Simulation summary

Calculations on tetragonal C1 Sn1 (space group #136) (+1% uniaxial strain parallel to [001]) with r2SCAN+D3(BJ)-ATM yield an energy relative to the unstrained structure of 1.314 meV/atom and a uniaxial normal stress (compression negative) of 2.510 GPa.

With r2SCAN, we obtain for zincblende Si0.5Ge0.5 (+1% uniaxial strain parallel to [110]) an energy relative to the unstrained structure of 0.979 meV/atom and a uniaxial normal stress (compression negative) of 1.566 GPa.

With PBEsol, we obtain for trigonal ordered GaP0.5As0.375Sb0.125 (space group #156) (+1% uniaxial strain parallel to [11-20]) an energy relative to the unstrained structure of 0.732 meV/atom and a uniaxial normal stress (compression negative) of 1.150 GPa.

Calculations on Rb2TeO3 (space group P321) (-0.75% biaxial strain in the (0001) plane) with r2SCAN yield an energy relative to the unstrained structure of 0.482 meV/atom and a ⟨σ∥⟩ (tension positive) of -0.446 GPa.

With r2SCAN+D3(BJ), we obtain for tetragonal Cd3 Se4 Sn1 (space group #121) (+2% uniaxial deformation along [100], cell otherwise fixed) an energy relative to the unstrained structure of 2.051 meV/atom and a uniaxial normal stress (compression negative) of 1.073 GPa.

With PBEsol, we obtain for SrPbMo2O8 (space group I-4) (+0.8% uniaxial strain along [001]) an energy relative to the unstrained structure of 0.136 meV/atom and a uniaxial normal stress (compression negative) of 0.574 GPa.

With PBEsol, we obtain for orthorhombic ordered Sc0.25Ga0.25Al0.5N (space group #65) (+1% isotropic strain within the (100) plane) an energy relative to the unstrained structure of 3.084 meV/atom and a ⟨σ∥⟩ (tension positive) of 5.383 GPa.

With rVV10, we obtain for C3H3N7O3 (space group P-1) (-0.8% biaxial strain in the (100) plane) an energy relative to the unstrained structure of 0.145 meV/atom and a ⟨σ∥⟩ (tension positive) of -0.257 GPa.

Calculations on trigonal Al2 In4 P3 Sb3 (space group #156) (-0.8% uniaxial strain parallel to [11-20]) with mBEEF yield an energy relative to the unstrained structure of 0.014 meV/atom and a uniaxial normal stress (compression negative) of -0.549 GPa.

With r2SCAN, we obtain for tetragonal Be1 S1 (space group #136) (+1% uniaxial strain parallel to [001]) an energy relative to the unstrained structure of 0.764 meV/atom and a uniaxial normal stress (compression negative) of 1.681 GPa.

Calculations on a sheet of HfZrTi2Se8 (+0.5% uniaxial strain in its plane, at right angles to a shortest lattice vector) with PBEsol yield an energy relative to the unstrained structure of 0.109 meV/atom and an in-plane uniaxial stress (+ tensile, − compressive) of 0.350 N/m.

Calculations on orthorhombic Mo1 Ta4 Zr1 (space group #38) (+1.5% isotropic strain within the (010) plane) with EAM (force field) yield an energy relative to the unstrained structure of 5.546 meV/atom and a ⟨σ∥⟩ (tension positive) of 3.272 GPa.

Calculations on zincblende CdTe (+1% uniaxial strain parallel to [111]) with Stillinger-Weber (force field) yield an energy relative to the unstrained structure of 0.629 meV/atom and a uniaxial normal stress (compression negative) of 0.596 GPa.

With r2SCAN, we obtain for In3Al2As5 (space group R3m) (+3% uniaxial strain along [0001]) an energy relative to the unstrained structure of 8.045 meV/atom and a uniaxial normal stress (compression negative) of 3.288 GPa.

Calculations on In2Ga3As3Sb2 (space group R3m) (+1.5% uniaxial strain along [0001]) with PBEsol yield an energy relative to the unstrained structure of 1.779 meV/atom and a uniaxial normal stress (compression negative) of 1.446 GPa.

Calculations on monoclinic Bi6 S2 Te7 (space group #12) (-4.5% isotropic strain within the (100) plane) with r2SCAN+D3(BJ) yield an energy relative to the unstrained structure of 16.84 meV/atom and a ⟨σ∥⟩ (tension positive) of -1.080 GPa.

With PBEsol, we obtain for stannite Cu2HgSnS4 (-1.6% uniaxial strain parallel to [100]) an energy relative to the unstrained structure of 0.678 meV/atom and a uniaxial normal stress (compression negative) of -0.636 GPa.

Calculations on monoclinic ordered TiSi0.5Ge0.5 (space group #12) (under biaxial strain of +1% in the (100) plane, other dimensions fixed) with PET-OMat-S (machine-learned potential) yield an energy relative to the unstrained structure of 2.460 meV/atom and a ⟨σ∥⟩ (tension positive) of 2.440 GPa.

With PET-MAD-S 1.6 (machine-learned potential), we obtain for tetragonal Al1 B1 N2 (space group #115) (under +2.25% shear between [100] and [001]) an energy relative to the unstrained structure of 2.835 meV/atom and a shear stress σs of 4.985 GPa.

Calculations on rhombohedral ordered Cd0.75Hg0.25SbAs (space group #160) (+4.5% isotropic strain within the (0001) plane) with AM05 (remark: doubtful) yield an energy relative to the unstrained structure of 20.54 meV/atom.

Calculations on tetragonal Al2 B1 Ga1 N4 (space group #82) (under biaxial strain of -3% in the (001) plane, other dimensions fixed) with AM05 yield an energy relative to the unstrained structure of 30.07 meV/atom and a ⟨σ∥⟩ (tension positive) of -17.67 GPa.

Calculations on rhombohedral B2 Lu1 O6 Sc1 (space group #148) (+0.5% uniaxial strain parallel to [0001]) with PBEsol yield an energy relative to the unstrained structure of 0.108 meV/atom and a uniaxial normal stress (compression negative) of 0.657 GPa.

With PET-OMat-S (machine-learned potential), we obtain for cubic As1 Te1 (space group #225) (under +2.4% shear between [001] and [110]) an energy relative to the unstrained structure of 0.466 meV/atom and a shear stress σs of 0.234 GPa.

With r2SCAN, we obtain for monoclinic O1 Rb2 Se2 Zn2 (space group #12) (+2% uniaxial strain parallel to [100]) an energy relative to the unstrained structure of 2.588 meV/atom and a uniaxial normal stress (compression negative) of 1.710 GPa.

With r2SCAN, we obtain for orthorhombic Ba3 O7 Ti2 (space group #44) (-3% isotropic strain within the (010) plane) an energy relative to the unstrained structure of 21.27 meV/atom and a ⟨σ∥⟩ (tension positive) of -8.622 GPa.

Calculations on hcp Ru (-3% uniaxial strain parallel to [11-20]) with PBEsol (remark: doubtful) yield an energy relative to the unstrained structure of 22.51 meV/atom.

Calculations on infinite-layer LaNiO2 (-2% isotropic strain within the (100) plane) with SevenNet-0 (machine-learned potential) yield an energy relative to the unstrained structure of 8.475 meV/atom and a ⟨σ∥⟩ (tension positive) of -5.204 GPa.

With GFN1-xTB (tight binding), we obtain for rhombohedral ordered AlP0.25As0.75 (space group #160) (+2% isotropic strain within the (0001) plane) an energy relative to the unstrained structure of 6.997 meV/atom and a ⟨σ∥⟩ (tension positive) of 2.518 GPa.

Calculations on trigonal Ge2Sb2Te5 (under +1.5% shear between [1-100] and [0001]) with r2SCAN+rVV10 yield an energy relative to the unstrained structure of 0.528 meV/atom and a shear stress σs of 0.349 GPa.

With PBEsol, we obtain for trigonal Cd3 Hg2 Te6 Zn1 (space group #156) (+2.4% isotropic strain within the (0001) plane) an energy relative to the unstrained structure of 8.477 meV/atom and a ⟨σ∥⟩ (tension positive) of 1.716 GPa.

Calculations on tetragonal ordered AlP0.4As0.6 (space group #119) (-1% isotropic strain within the (110) plane) with PET-MAD-S 1.6 (machine-learned potential) yield an energy relative to the unstrained structure of 1.521 meV/atom and a ⟨σ∥⟩ (tension positive) of -1.141 GPa.

With PET-OMAD-S (machine-learned potential), we obtain for eta-AuSn4 (space group #68) (under +2.25% shear between [100] and [010]) an energy relative to the unstrained structure of 0.296 meV/atom and a shear stress σs of 0.166 GPa.